Ag2Hg in P-6m2, No. 187 | PBE+D3(BJ) | unit-cell volume 56.02 Å³ | number of atoms in the cell 3 | volume per atom 18.67 Å³
Y2SnGe2 in Cmmm, No. 65 | r2SCAN meta-GGA | unit-cell volume 236.0 Å³ | number of atoms in the cell 10 | volume per atom 23.60 Å³
YAsO3 in R3m | r2SCAN meta-GGA | unit-cell volume (hexagonal axes, 15 atoms) 260.7 Å³
Na6S2Se in I4/mmm, No. 139 | PET-OMat-S (machine-learned potential) | unit-cell volume 443.7 Å³ | number of atoms in the cell 18
Ba2CuAg in R3m, No. 160 | r2SCAN+rVV10 | unit-cell volume (hexagonal axes) 454.7 Å³ | number of atoms in the cell 12 | volume per atom 37.89 Å³
AgGaClBr3 in P1, No. 1 | r2SCAN meta-GGA | unit-cell volume 192.0 Å³ | number of atoms in the cell 6
W5Ag in Cmmm, No. 65 | optB88-vdW | unit-cell volume (Z = 2) 198.1 Å³
ScSF in P4/nmm, No. 129 | MS-B86bl | unit-cell volume (Z = 2) 84.81 Å³
SrHF in P4/nmm, No. 129 | r2SCAN meta-GGA | unit-cell volume 98.64 Å³ | number of atoms in the cell 6
HfTi2O6 in C2, No. 5 | MACE-MPA-0 (machine-learned potential) | unit-cell volume (Z = 2) 371.4 Å³
Ag2CdPbTe4 in I-42m | HSEsol | unit-cell volume (Z = 2) 534.5 Å³
TiW2C2 in Immm, No. 71 | r2SCAN meta-GGA | unit-cell volume (10 atoms) 117.3 Å³
Ta4Al2CN in P312, No. 149 | r2SCAN meta-GGA | unit-cell volume 336.3 Å³ | number of atoms in the cell 24
Ca2ZrTiO6 in Amm2, No. 38 | GGA-PBE | unit-cell volume 270.2 Å³ | number of formula units Z 2 | volume per atom 13.51 Å³
RuPt3 in P4/mmm | r2SCAN+SOC | unit-cell volume (4 atoms) 59.29 Å³
Sc5SeS4 in R-3m, No. 166 | r2SCAN meta-GGA | unit-cell volume (hexagonal axes) 545.7 Å³ | number of formula units Z 3 | volume per atom 18.19 Å³
Ti2Mn3Ge in R-3m | r2SCAN meta-GGA | unit-cell volume (hexagonal axes, Z = 3) 256.5 Å³ | volume per atom 14.25 Å³
Ti2AlC MAX phase in P6_3/mmc, No. 194 | GGA-PBE | unit-cell volume 111.9 Å³ | number of atoms in the cell 8
NaH2SI in Pmma | HSE06+D3 | unit-cell volume (Z = 2) 224.7 Å³
TaB in P21/m | MACE-MPA-0 (machine-learned potential) | unit-cell volume 45.37 Å³ | number of formula units Z 2
Cd3PtAu2 in P4/mmm, No. 123 | OFR2 | unit-cell volume 107.1 Å³ | number of atoms in the cell 6 | volume per atom 17.84 Å³
Al2PAs in R3m, No. 160 | PBE+D3(BJ) | unit-cell volume (hexagonal axes, 12 atoms) 258.6 Å³ | volume per atom 21.55 Å³
KRh4Zn2P2 in I4/mmm | r2SCAN meta-GGA | unit-cell volume 306.4 Å³ | number of formula units Z 2
Zr5GaCd2 in I4/mcm, No. 140 | PET-OMat-S (machine-learned potential) | unit-cell volume 694.0 Å³ | number of atoms in the cell 32
Ag5Au3S4 in P1, No. 1 | r2SCAN meta-GGA | unit-cell volume (12 atoms) 271.8 Å³ | volume per atom 22.65 Å³
LuRhH6 in R-3m | r2SCAN meta-GGA | unit-cell volume (hexagonal axes, 24 atoms) 188.4 Å³
Bi4InTe7 in P-3m1, No. 164 | GGA-PBEsol | unit-cell volume 393.1 Å³ | number of atoms in the cell 12 | volume per atom 32.76 Å³
Mg3Nb2O8 in C2/m | r2SCAN meta-GGA | unit-cell volume (Z = 2) 304.7 Å³ | volume per atom 11.72 Å³
Ni2Al in Cmc2_1, No. 36 | GGA-PBEsol | unit-cell volume 139.0 Å³ | number of formula units Z 4
zinc-blende InAs in F-43m, No. 216 | HSE06+D3 | unit-cell volume 218.8 Å³ | number of atoms in the cell 8 | volume per atom 27.35 Å³
SnGe in C2/m, No. 12 | r2SCAN meta-GGA | unit-cell volume 459.8 Å³ | number of formula units Z 8
AcSCl in F-43m, No. 216 | r2SCAN+rVV10 | unit-cell volume (12 atoms) 347.0 Å³